DFT results

crystal; case; theory; remark; enthalpy of dissolution of the solute from its elemental form [eV]
B1 HfN; Pt in dilute solid solution; r²SCAN; "it replaces N; with a chemical potential of -3.23 eV for the replaced atom"; 2.85